At the r²SCAN level, tetragonal germanium arsenide shows a band centre from the Fermi level (filled shells, As 4p) of -3.71 eV.
According to r2SCAN+rVV10, copper indium telluride (space group #160) has a band centre from the Fermi level (filled shells, Te 5s) of -12.14 eV, an electrons per atom (filled shells, Te 5p) of 4.5 and a band centre from the Fermi level (filled shells, Te 5p) of -3.72 eV.
According to r²SCAN, Sc₂ZrAs₃ (space group #62) has a band centre from the Fermi level (filled shells, As 4p) of -3.41 eV.
According to r2SCAN+rVV10, Sn₇Te₁₀ (space group #166) has a band centre from the Fermi level (filled shells, Te 5p) of -2.77 eV.
According to r2SCAN+rVV10, Ba₂SrIn₂Sb₄ (space group #12) has a band centre from the Fermi level (filled shells, Sb 5s) of -8.98 eV, an electrons per atom (filled shells, Sb 5p) of 4.2 and a band centre from the Fermi level (filled shells, Sb 5p) of -2.15 eV.
According to r2SCAN+rVV10, RbYbInTe₃ (space group #63) has a band centre from the Fermi level (filled shells, In 5s) of -7.27 eV, an electrons per atom (filled shells, In 5p) of 1.8, an electrons per atom (filled shells, Te 5s) of 1.7, a band centre from the Fermi level (filled shells, Te 5s) of -11.76 eV, an electrons per atom (filled shells, Te 5p) of 4.6 and a band centre from the Fermi level (filled shells, Te 5p) of -3.17 eV.
According to r²SCAN, Ni₄InSb₁₂ (space group #204) has a band centre from the Fermi level (filled shells, Sb 5s) of -9.53 eV, an electrons per atom (filled shells, Sb 5p) of 3.3 and a band centre from the Fermi level (filled shells, Sb 5p) of -3.55 eV.
According to r2SCAN+rVV10, La₆As₃PS₂ (space group #12) has a band centre from the Fermi level (filled shells, As 4p) of -2.39 eV, an electrons per atom (filled shells, P 3p) of 3.8, a band centre from the Fermi level (filled shells, P 3p) of -2.46 eV, an electrons per atom (filled shells, S 3p) of 4.6 and a band centre from the Fermi level (filled shells, S 3p) of -4.35 eV.